DFT results

Task: estimate the r2SCAN meta-GGA result for PuFeH5 (space group Immm).
Answer: Js 0.91 T and spin polarisation at the Fermi level 82 %

Q: What does r2SCAN+rVV10 give for Tl3Cu2PdBr8 (space group P-3m1)?
A: The Js is 0.016 T and the spin polarisation at the Fermi level is -18 %.

Q: What does r2SCAN meta-GGA give for Ca4Al (space group Ibam)?
A: The Js is 0.025 T and the spin polarisation at the Fermi level is 17 %.

Task: estimate the r2SCAN meta-GGA result for Ba3Al2 (space group Cmmm).
Answer: Js 0.012 T

Task: estimate the r2SCAN+rVV10 result for KCuInCl6 (space group C2).
Answer: Js 0.048 T

Task: estimate the r2SCAN meta-GGA result for ThHfCo2H6 (space group R-3m).
Answer: Js 0.25 T and spin polarisation at the Fermi level 100 %

Task: estimate the r2SCAN meta-GGA result for A-site-ordered spinel CuInCr4Se8.
Answer: Js 0.46 T

Task: estimate the r2SCAN meta-GGA result for Ca2Mn3CuGe4 (space group P-4m2).
Answer: Js 0.25 T and spin polarisation at the Fermi level 6 %

Q: What does r2SCAN meta-GGA give for Fe2NiRh (space group Pmmm)?
A: The Js is 1.87 T and the spin polarisation at the Fermi level is -71 %.

Q: What does r2SCAN+U give for Ca5V3O12 (space group Pnma)?
A: The Js is 0.041 T.

Task: estimate the r2SCAN meta-GGA result for Cr2FeRh9 (space group P4/mmm).
Answer: Js 0.012 T and spin polarisation at the Fermi level -30 %

Task: estimate the r2SCAN+rVV10 result for PaHBr2 (space group R3m).
Answer: Js 0.25 T and spin polarisation at the Fermi level 100 %

Q: What does r2SCAN+rVV10 give for Rb2NbCl6 (space group Fm-3m)?
A: The Js is 0.047 T.

Task: estimate the r2SCAN+U result for Cs2WF6 (space group P-3m1).
Answer: Js 0.14 T

Q: What does r2SCAN+U give for KCoTeO6 (space group P312)?
A: The Js is 0.18 T.

Task: estimate the r2SCAN meta-GGA result for Mn3Ir (space group P6_3/mmc).
Answer: Js 0.83 T and spin polarisation at the Fermi level -33 %

Q: What does r2SCAN+U+rVV10 give for Na2MoBr6 (space group R-3)?
A: The Js is 0.090 T.

Q: What does r2SCAN+U give for SrNi2O4 (space group P2_1/m)?
A: The Js is 0.28 T.

Task: estimate the r2SCAN+rVV10 result for Mn3Si2Te6 (space group P-31c).
Answer: Js 0.19 T

Task: estimate the r2SCAN meta-GGA result for VNi14Si (space group P4/mmm).
Answer: Js 0.42 T

Task: estimate the r2SCAN+rVV10 result for GdInCl6 (space group C2).
Answer: Js 0.36 T

Q: What does r2SCAN meta-GGA give for Zr4CN (space group Imma)?
A: The Js is 0.050 T and the spin polarisation at the Fermi level is 34 %.

Task: estimate the r2SCAN meta-GGA result for U2Co2Al (space group P4/mbm).
Answer: Js 0.42 T and spin polarisation at the Fermi level 11 %

Q: What does r2SCAN meta-GGA give for Ba(O2)3 (space group Pbca)?
A: The Js is 0.21 T and the spin polarisation at the Fermi level is -100 %.